When interstitial He in Mg2Zr6N9 (C2/m) is calculated with r2SCAN, the binding energy of one added He atom is -0.65 eV, the volume that one added He atom takes up is 1.7 Å³ and the change of the cell's net moment with one He atom added is 0.00 μB.